Calculated properties

formula; symmetry; system; method; remark; result; lab value
PuFeCaO6; #163; -; r²SCAN+U; -; V/N 13 Å³/atom; -
(110) Ti2AcCsO6 surface; #221; -; r²SCAN+rVV10; -; surface energy 1.1 J/m2; -
BiCd4O10B3; #8; -; r²SCAN shifted to the HSE06 gap; -; "zero-frequency electronic refractive index 1.96; high-frequency dielectric constant 3.83; optical constant n at 589 nm 2.00; double refraction at long wavelengths 0.046; Δn(589 nm) 0.052; Abbe number 27"; -
AgCo4Sc5; #123; -; r²SCAN+rVV10; -; "elongation of the equilibrium morphology 1; degree of flatness of the equilibrium particle shape 1.33; dominant facet family's share of the equilibrium crystal shape (ECS) area 27 %; Wulff-shape surface energy Σγ_hkl A_hkl/ΣA_hkl 1.819 J/m2; nanoparticle formation energy (size 5 nm) -0.062 eV per atom"; -
molybdenum mononitride; #156; gallium-for-molybdenum substitution, on 1 of 18 sublattice sites; r2SCAN; -; mean density of states in a window of roughly ±0.4 eV centred on EF 0.525 states/eV per atom; -
CuIrRuSi; #216; -; r2SCAN; -; "mean atoms-in-molecules (AIM) basin volume for Ru 14.5 Å³; mean atoms-in-molecules (AIM) basin volume for Ir 17.2 Å³; mean atoms-in-molecules (AIM) basin volume for Cu 9.2 Å³; mean atoms-in-molecules (AIM) basin volume for Si 9.3 Å³"; -
C18H10Cl2O2S2; #2; -1.2% [100] uniaxial strain; PET-MAD-S 1.6+D3(BJ) (machine-learned potential); -; lowest zone-centre optic mode frequency (negative when imaginary) 50.94 cm^-1; -
C24H12Br2O6; P-1; -; r²SCAN+rVV10; -; "mean atoms-in-molecules (AIM) basin volume for C 10.5 Å³; mean atoms-in-molecules (AIM) basin volume for H 6.0 Å³; mean atoms-in-molecules (AIM) basin volume for O 14.1 Å³; mean atoms-in-molecules (AIM) basin volume for Br 35.3 Å³"; -
Rb2TeO2F4; #87; -2.4% [001] uniaxial strain; PBEsol; -; "lowest zone-centre optic mode frequency (negative when imaginary) 63.11 cm^-1; average electronic part of the relative permittivity 2.210; static refractive index n(0) averaged over directions 1.487; birefringence (ne − no) 0.044"; -
Dy2O3; Ia-3; -; r2SCAN; -; "αV/3 at 100 K 2.3 10⁻⁶/K; αV/3 at 200 K 5.0 10⁻⁶/K; αV/3 at 300 K 6.3 10⁻⁶/K; αV/3 at 400 K 7.0 10⁻⁶/K; αV/3 at 500 K 7.3 10⁻⁶/K; αV/3 at 700 K 7.6 10⁻⁶/K"; linear thermal expansion coefficient = 7.74 10⁻⁶/K
Al9NiLa; #194; -; r2SCAN; -; DOS at EF 0.41 per eV per atom; -
SrO2; Cmcm; +0.75% uniaxial strain along [001]; r2SCAN; -; "lowest zone-centre optic mode frequency (negative when imaginary) 92.71 cm^-1; average electronic part of the relative permittivity 2.666; static refractive index n(0) averaged over directions 1.633"; -
Cu2Te2Se5; #12; -; r²SCAN+rVV10; -; ΔEf 0.0 eV per atom; -
AlPtCaBa; #160; -; PBEsol; -; compression modulus 23 GPa; -
SiP2O6F2; #147; (0001) biaxial strain, ε = +1.5%; rev-vdW-DF2; doubtful; hole effective mass (harmonic mean over directions) 2.676 mₑ; -
Sn3Pt5Ba; #63; -; r2SCAN; -; "plasma frequency ωp 3.08 eV; root-mean-square Fermi velocity 4.61 ×10⁵ m/s; product of electrical resistivity ρ and carrier mean free path λ 25.6 ×10⁻¹⁶ Ω m²; ωp,min 2.48 eV; maximum plasma energy ħω_p 3.61 eV; resistivity × MFP along the best axis 19.8 ×10⁻¹⁶ Ω m²"; -
GaGePo; R-3m; -; r²SCAN+rVV10; -; ΔEf -0.2 eV per atom; -
Zn3Cu4Mn; #166; -; r2SCAN; -; "G 38.1 GPa; E-modulus 104 GPa; Poisson's ratio (μ) 0.36; crystallographic density Dx 8.29 g/cm^3; bulk modulus 128 GPa; universal anisotropy 12"; -
Ni4MoW; #47; -; r2SCAN; -; "shortest Mo–Ni distance 2.53 Å; shortest W–Ni distance 2.53 Å"; -
Al4ZnLa5; #123; -; r2SCAN; -; ρ × λ (worst axis) 32.0 ×10⁻¹⁶ Ω m²; -
double perovskite MoNiBa2O6; #225; -; r²SCAN+U; -; compression modulus 144 GPa; -
CuAu-ordered Ga2AsP; -; -; DD-r²SCANH with spin-orbit coupling; -; difference between the lowest direct and fundamental band gaps (E_dir − Eg) in DD-r2SCANH 0.00 eV; -
Al3GaInSb5; #8; (001) biaxial strain, ε = -0.8%; GAM; -; V/N 32 Å³/atom; -
CuSbS; Pnma; (010) surface, 5.9 Å film; SOGGA; doubtful: it includes the strain energy of another functional's geometry; surface energy 0.3 J/m2; -